DFT results

Compound, Space group, Functional, Remark, Magnetic moment [μB/formula unit]
Ni3Sc3Y2, P-3m1, r2SCAN, -, 0.00
Ta6TlS4, P21/c, r2SCAN, -, 0.00
PtMnO4, Cmmm, PBE, -, 3.12
CuZrO3, P21/c, r2SCAN+U+rVV10, the magnetic order is undecided, 1.0
Ba5Sr4, I4/mmm, r2SCAN, -, 0.71
RhBaO3, Pm-3m, PBEsol, -, 1.18
hexagonal SnMn3, -, r2SCAN, other calculations of this phase find no net moment, 11.19
Zr2Lu2BS3, P-3m1, PBE, -, 0.00